Simulation summary

Y2CoPtAl4 (Amm2); r2SCAN; Y-4d N(EF) per eV per Y atom: 0.79; Co-3d N(EF) per eV per Co atom: 0.98; Pt-5d N(EF) per eV per Pt atom: 0.17; Al-3p N(EF) per eV per Al atom: 0.38
ScCuSi (Pnma); r2SCAN; ωp: 2.07 eV; rms band velocity at the Fermi level: 2.92 ×10⁵ m/s; ρ·λ: 35.4 ×10⁻¹⁶ Ω m²; minimum plasma frequency: 1.52 eV; highest plasma frequency ωp in any direction: 2.33 eV; ρ0λ along the best axis: 29.1 ×10⁻¹⁶ Ω m²
GeSn₁₀C (P3m1); HSE06; computed energy band gap: 0.00 eV
Mg₂PtGe (P6₃/mmc); r2SCAN; G: 55.4 GPa; Young modulus: 140 GPa; lateral contraction ratio ν: 0.27; density ρ: 7.46 g/cm^3; bulk modulus: 96.8 GPa; universal elastic anisotropy index: 0.35
Pd5AuP (P4/mmm); r2SCAN; Pd 4d orbital occupancy per atom: 9.3; occupied Pd 4d band center relative to the Fermi level: -2.89 eV; Au 5d orbital occupancy per atom: 9.7; occupied Au 5d band center relative to the Fermi level: -4.20 eV; P 3p orbital occupancy per atom: 3.3; occupied P 3p band center relative to the Fermi level: -5.76 eV
KAg₂NbSe₄ (Ama2); r2SCAN+rVV10; K-site Vzz: -0.89 ×10²¹ V/m²; asymmetry parameter of the electric field gradient at K: 0.47; absolute value of the nuclear quadrupole coupling constant of potassium: 1.30 MHz; highest-frequency K NQR line: 0.672 MHz; Nb-site Vzz: -1.71 ×10²¹ V/m²; asymmetry parameter of the electric field gradient at Nb: 0.05
Sr₂CaMg₉ (R-3m); r2SCAN (remark: metallic, and in good metals electrons carry most of the heat); K/μ: 1.67; longitudinal sound velocity vL: 5.09 km s⁻¹; speed of sound (transverse waves): 2.94 km s⁻¹; average sound velocity: 3.26 km s⁻¹; Debye temperature θD: 316 K; minimum lattice thermal conductivity: 0.65 W/(m K)
ML PdS₂ on a Ni (111) electrode; r2SCAN+rVV10 with HSE06 band edges (remark: the sheet didn't stay whole; this method failed a lab check: a barrier's change between two contacts, against spectra); n-type SBH: 0.726 eV; p-type SBH: 1.511 eV
KCoScBr₆ (C2); r2SCAN+U+rVV10; absolute value of the nuclear quadrupole coupling constant of cobalt: 77.9 MHz; highest-frequency Co NQR line: 16.6 MHz; Sc-site Vzz: 0.045 ×10²¹ V/m²; asymmetry parameter of the electric field gradient at Sc: 0.84; absolute value of the nuclear quadrupole coupling constant of scandium: 0.241 MHz; highest-frequency Sc NQR line: 0.048 MHz
Ba₈Sr₆Ir (R-3); r2SCAN; Sr atomic magnetic moment μ(Sr): 0.03 Bohr magnetons; Ir atomic magnetic moment μ(Ir): 0.04 Bohr magnetons
Sr₃NiPt₅ (P-3m1); r2SCAN; enthalpy of formation: -0.82 eV per atom
Bi₃NiMn₂O₉ (C2/c); r2SCAN+U; Ni atomic magnetic moment μ(Ni): 1.63 Bohr magnetons; Mn atomic magnetic moment μ(Mn): 3.15 Bohr magnetons
Hf₃Sn₂SSe₉ (P3m1); rVV10; hole effective mass mh* harmonically averaged over directions: 0.666 mₑ; Hill shear modulus: 19.97 GPa; Hill-averaged Young's modulus: 50.32 GPa; elastic stiffness c11: 107.8 GPa; elastic stiffness c12: 25.79 GPa
Mg₂NiCuGe₂ (Ibam); r2SCAN; Ge 4p orbital occupancy per atom: 3.8; occupied Ge 4p band center relative to the Fermi level: -3.19 eV
Sr3Pd2As3 (Cmcm), gap: HSE06; r2SCAN, with independent particles; absorber thickness for OD = 3 at λ = 193 nm: 68 nm; film refractive index at 193 nm: 1.60; imaginary refractive index k of the film at 193 nm: 1.59
La₄YAu₅ (P4/mmm); r2SCAN; lightness (L*): 83; colour parameter a*: -12; b* value: 16; C*: 20
LaAu₂Ga₂ (I4/mmm); r2SCAN; elastic constant C11: 155 GPa; elastic constant C12: 55.1 GPa; elastic constant C13: 90.3 GPa; elastic constant C33: 119 GPa; elastic constant C44: 40.4 GPa; elastic constant C66: 17.4 GPa
MgCd₂SeSTe (Cm), +3% biaxial strain in the (001) plane, other dimensions held; PBEsol; lowest optical-branch frequency at the BZ center (negative for an imaginary mode): 49.13 cm⁻¹
La₂CoMnO₆ (C2/m); r2SCAN+U; mean Co spin magnetic moment including the spin polarization it induces: 3 Bohr magnetons; mean Mn spin magnetic moment including the spin polarization it induces: 3 Bohr magnetons
CdZnAs₄ (P4₁); HSE06; computed direct band gap: 1.57 eV
HfPd2Mn (I4/mmm); PET-OMat-S (machine-learned potential); lowest optical-branch frequency at the BZ center (negative for an imaginary mode): 116.7 cm⁻¹
WOF₃ (P2₁2₁2₁); r2SCAN+U; magnitude of the spin contribution to the tungsten magnetic moment in the presence of SOC: 0.41 Bohr magnetons
SnSb₂Te₄ (R-3m), (10-14) facet, terminated by Te over Sb, from the bulk band edges; r2SCAN+rVV10; surface electron affinity (EA): 4.23 eV
HfO₂ (Pca2₁), Ta_Hf–Zr_Hf complex; HSE06 (remark: shallow levels aren't counted); highest charge state in which the defect is stable: 1 e